{"compound": "tetragonal ScZrCu4Al2", "space_group": "P4/mmm", "method": "r2SCAN", "wavelength of the dip in R(λ) [nm]": 440, "reflectivity at the dip [%]": 34}
{"compound": "LaSc2S4", "space_group": "Cmcm", "method": "r2SCAN", "wavelength of the dip in R(λ) [nm]": 720, "reflectivity at the dip [%]": 10}
{"compound": "tetragonal SrZn12", "space_group": "I4/mmm", "method": "r2SCAN", "wavelength of the dip in R(λ) [nm]": 720, "reflectivity at the dip [%]": 71}
{"compound": "tetragonal La2Rh4P3", "space_group": "I-4m2", "method": "r2SCAN", "wavelength of the dip in R(λ) [nm]": 570, "reflectivity at the dip [%]": 43}
{"compound": "hexagonal Y3Mg3AuZn2", "space_group": "P-62m", "method": "r2SCAN", "wavelength of the dip in R(λ) [nm]": 450, "reflectivity at the dip [%]": 52}
{"compound": "hexagonal ScMgIn", "space_group": "P63/mmc", "method": "r2SCAN", "wavelength of the dip in R(λ) [nm]": 520, "reflectivity at the dip [%]": 40}
{"compound": "SrNiPN", "space_group": "P4/nmm", "method": "r2SCAN", "wavelength of the dip in R(λ) [nm]": 700, "reflectivity at the dip [%]": 13}